v2-sregTM run on CePt2RhB (P4/mmm) (remark: doubtful: the average over energy may be far from the value at the Fermi level itself, and can even change the other way) finished: density of states within about 0.4 eV of the Fermi level = 1.218 states/eV per atom